r²SCAN predicts that K4MgU3N8 in R-3m, No. 166 has an electron band mass of 2.90 m0.

rVV10 gives C10H4Br2N4S4 in P2_1/c, No. 14 an electron band mass of 1.64 m0.